Computed values

We ran r²SCAN on Ni3Pd3Pt2 in Immm and found that its E above hull is 68 meV/atom, its cohesion energy is 4.71 eV per atom, its total DOS at the Fermi energy is 1.23 per eV per atom, its unenhanced Sommerfeld coefficient γ is 23.28 mJ/(mol K²), its ρ_calc is 13.5 g/cm3 and its formation energy per atom including spin-orbit coupling is -0.007 eV per atom.

When Sr2RhIr3Sn4 in P-4m2 is calculated with r²SCAN, the E above hull is 0.0 meV/atom, the cohesion energy is 4.92 eV per atom, the total DOS at the Fermi energy is 0.49 per eV per atom, the unenhanced Sommerfeld coefficient γ is 11.4 mJ/(mol K²), the ρ_calc is 9.92 g/cm3 and the formation energy per atom including spin-orbit coupling is -0.559 eV per atom.

We ran r²SCAN on CsCl-type GdAl in Pm-3m and found that its E above hull is 71 meV/atom, its cohesion energy is 4.21 eV per atom, its total DOS at the Fermi energy is 0.20 per eV per atom, its unenhanced Sommerfeld coefficient γ is 0.94 mJ/(mol K²) and its ρ_calc is 6.37 g/cm3. When it is measured, the density is 5.937 g/cm³ (cubic, X-ray density).

When Ca2Ni4Sb3As in P-4m2 is calculated with r²SCAN, the E above hull is 35 meV/atom, the cohesion energy is 3.90 eV per atom, the total DOS at the Fermi energy is 0.52 per eV per atom, the unenhanced Sommerfeld coefficient γ is 12.2 mJ/(mol K²), the ρ_calc is 6.64 g/cm3 and the formation energy per atom including spin-orbit coupling is -0.567 eV per atom.

When PuICl in C2/m is calculated with r2SCAN+rVV10, the E above hull is 75 meV/atom, the cohesion energy is 3.95 eV per atom, the total DOS at the Fermi energy is 0.70 per eV per atom, the unenhanced Sommerfeld coefficient γ is 4.92 mJ/(mol K²), the ρ_calc is 6.87 g/cm3 and the formation energy per atom including spin-orbit coupling is -1.729 eV per atom.

When Ti8Ga2C3N3 in P-3m1 is calculated with r²SCAN, the E above hull is 15 meV/atom, the cohesion energy is 6.31 eV per atom, the total DOS at the Fermi energy is 0.34 per eV per atom, the unenhanced Sommerfeld coefficient γ is 12.6 mJ/(mol K²) and the ρ_calc is 5.40 g/cm3.

When VWB3 in Cmcm is calculated with r²SCAN, the E above hull is 23 meV/atom, the cohesion energy is 6.84 eV per atom, the total DOS at the Fermi energy is 0.36 per eV per atom, the unenhanced Sommerfeld coefficient γ is 4.25 mJ/(mol K²), the ρ_calc is 10.04 g/cm3 and the formation energy per atom including spin-orbit coupling is -0.590 eV per atom.

We ran r²SCAN on Pd8AlSb2 in C2/m and found that its E above hull is 41 meV/atom, its cohesion energy is 4.27 eV per atom, its total DOS at the Fermi energy is 0.34 per eV per atom, its unenhanced Sommerfeld coefficient γ is 8.9 mJ/(mol K²), its ρ_calc is 10.4 g/cm3 and its formation energy per atom including spin-orbit coupling is -0.489 eV per atom.

When ScNbGaC in P-6m2 is calculated with r²SCAN, the E above hull is 41 meV/atom, the cohesion energy is 5.90 eV per atom, the total DOS at the Fermi energy is 0.32 per eV per atom, the unenhanced Sommerfeld coefficient γ is 2.96 mJ/(mol K²) and the ρ_calc is 5.90 g/cm3.

We ran r²SCAN on YNi4Al in Cmmm and found that its E above hull is 0.0 meV/atom, its cohesion energy is 4.88 eV per atom, its total DOS at the Fermi energy is 0.49 per eV per atom, its unenhanced Sommerfeld coefficient γ is 6.84 mJ/(mol K²) and its ρ_calc is 7.02 g/cm3. In experiments on YNi4Al (Haucke compound, P6/mmm), the Sommerfeld coefficient is 11.82 mJ/(mol K²) (polycrystal, low-temperature calorimetry).

When BaN4 in P-1 is calculated with r²SCAN, the E above hull is 21 meV/atom, the cohesion energy is 4.63 eV per atom, the total DOS at the Fermi energy is 0.45 per eV per atom, the unenhanced Sommerfeld coefficient γ is 5.30 mJ/(mol K²) and the ρ_calc is 3.88 g/cm3.

We ran r²SCAN on Y3InC3 in Pmma and found that its E above hull is 21 meV/atom, its cohesion energy is 5.89 eV per atom, its total DOS at the Fermi energy is 0.28 per eV per atom, its unenhanced Sommerfeld coefficient γ is 4.69 mJ/(mol K²) and its ρ_calc is 5.29 g/cm3.